We ran r²SCAN on NbIr2 (space group I41/amd) and found that its bulk modulus is 309 GPa. We ran HSEsol on CuLa2 (space group I4/mcm, #140) and found that its bulk modulus is 39 GPa. When YNa2SbSe4 (space group P2/m, #10) is calculated with GGA-PBEsol, the bulk modulus is 40 GPa. When In4Bi3SbS12 (space group Pm) is calculated with GGA-PBEsol, the bulk modulus is 39 GPa. We ran r²SCAN on Ca6Au5 (space group Immm) and found that its bulk modulus is 47 GPa. We ran GGA-PBEsol on Cu3Pt2Mo3 (space group P-4m2, #115) and found that its bulk modulus is 243 GPa. We ran r2SCAN+U on CrLaO4 (space group I41/amd, #141) and found that its bulk modulus is 114 GPa. When CuY4S3 (space group Cmmm, #65) is calculated with r²SCAN, the bulk modulus is 85 GPa. When Ta5Nb7 (space group Cmmm) is calculated with r²SCAN, the bulk modulus is 187 GPa. When AgGa6Sn (space group P-1) is calculated with r²SCAN, the bulk modulus is 60 GPa. When Al3PtMg2CaGe2 (space group Amm2, #38) is calculated with r²SCAN, the bulk modulus is 84 GPa. We ran r2SCAN+rVV10 on Bi3Ba10Sb3 (space group P-62m, #189) and found that its bulk modulus is 28 GPa.